{"compound": "cubic OSc2", "space_group": "#227", "method": "GGA-PBEsol", "density [g cm⁻³]": 3.88, "decomposition energy ΔEd (compound minus competing phases) [meV per atom]": 51, "density of states at the Fermi energy [per eV per atom]": 0.61}
{"compound": "rhombohedral Li4NpSe8Y3", "space_group": "#166", "method": "r2SCAN shifted to the HSE06 gap", "long-wavelength refractive index": 2.46, "ε∞": 6.06, "index of refraction at 589 nm": 2.71, "long-wavelength Δn": 0.178, "birefringence value (Δn) at λ = 589 nm": 0.327, "direct absorption onset at α = 1 μm⁻¹ [eV]": 1.86}
{"compound": "tetragonal NTi2", "space_group": "#129", "method": "r²SCAN", "density [g cm⁻³]": 4.98, "decomposition energy ΔEd (compound minus competing phases) [meV per atom]": 86, "cohesive energy (E_coh) [eV atom⁻¹]": 6.09, "density of states at the Fermi energy [per eV per atom]": 0.46, "experimental value": "NTi2 (P42/mnm): density 4.913 g/cm³ (X-ray density)"}
{"compound": "tetragonal CuO4Sc2", "space_group": "#130", "method": "r²SCAN", "remark": "not the ground state", "net magnetic moment μ [Bohr magnetons per atom]": 0.14}
{"compound": "ScIr3Si7", "space_group": "R-3c", "method": "HSE06+SOC", "ratio of a-axis electrical conductivity to relaxation time at 300 K without doping [×10¹⁸ per Ω m s]": 3.2, "ratio of a-axis electrical conductivity to relaxation time at 600 K without doping [×10¹⁸ per Ω m s]": 5.5, "ratio of a-axis electrical conductivity to relaxation time at 900 K without doping [×10¹⁸ per Ω m s]": 8.4, "intrinsic c-axis conductivity per unit relaxation time (σc/τ) at T = 300 K [×10¹⁸ per Ω m s]": 2.9, "intrinsic c-axis conductivity per unit relaxation time (σc/τ) at T = 600 K [×10¹⁸ per Ω m s]": 4.7, "intrinsic c-axis conductivity per unit relaxation time (σc/τ) at T = 900 K [×10¹⁸ per Ω m s]": 6.7}
{"compound": "monoclinic Ba4MgO12Pu3", "space_group": "#12", "method": "r2SCAN+U", "calculated band-gap energy (incl. SOC) [eV]": 0.98}
{"compound": "monoclinic C3Cr2Ga3Nb4", "space_group": "#15", "method": "r²SCAN", "enthalpy of formation [eV atom⁻¹]": -0.42}
{"compound": "Zn2Ni3O8", "space_group": "C2/m", "method": "r2SCAN+U", "root-mean-square displacement of zinc atoms along a at 298 K [Å]": 0.075, "rms displacement of Zn along the b axis at 298 K [Å]": 0.073, "rms displacement of Zn along c at 298 K [Å]": 0.079, "root-mean-square displacement of nickel atoms along a at 298 K [Å]": 0.061, "rms displacement of Ni along the b axis at 298 K [Å]": 0.056, "rms displacement of Ni along c at 298 K [Å]": 0.053}
{"compound": "monoclinic Cd2P3SbSn2", "space_group": "#5", "system": "antimony vacancy", "method": "r2SCAN+rVV10 with HSE06 band edges", "remark": "further charges may be stable", "no. of unpaired electrons for defect charge 0": 1, "no. of unpaired electrons for defect charge -1": 0.00}
{"compound": "monoclinic Na3Pu2S6Zr", "space_group": "#12", "method": "HSE", "calculated Eg (one spin channel) [eV]": 3.37}
{"compound": "Na3Pu3SnS8", "space_group": "R-3m", "method": "r²SCAN", "Pu 6d contribution to N(EF) in states per eV per Pu atom": 0.040, "Pu 5f contribution to N(EF) in states per eV per Pu atom": 1.27, "Sn 5s contribution to N(EF) in states per eV per Sn atom": 0.086, "Sn 5p contribution to N(EF) in states per eV per Sn atom": 0.004, "S 3p contribution to N(EF) in states per eV per S atom": 0.022}
{"compound": "Pm-3m SmRh(100) on Pnma GaO2H(100)", "method": "r2SCAN+rVV10 with HSE06 band edges", "remark": "this method failed a lab check: a barrier's change between two metals on one substrate; 4f levels left out", "n-SBH [eV]": 0.36, "p-SBH [eV]": 5.16}
{"compound": "hexagonal Mn2S3V", "space_group": "#187", "method": "r2SCAN+rVV10", "atomic volume [Å^3/atom]": 16.6}
{"compound": "orthorhombic CoN5Ti2W", "space_group": "#31", "method": "r²SCAN", "calculated minimum vertical gap between the valence and conduction bands [eV]": 0.39}
{"compound": "Ge2Si3C3", "space_group": "Pm", "system": "neutral Ge vacancy (site 1 of 2), 32-atom cell", "method": "HSE", "electronic density of states near the Fermi level (within about 0.4 eV) [states/eV per atom]": 0.096}
{"compound": "Nd3PuN4", "space_group": "P2/c", "method": "r²SCAN", "Fermi-level density of states g(EF) in the presence of SOC [per eV per atom]": 0.48}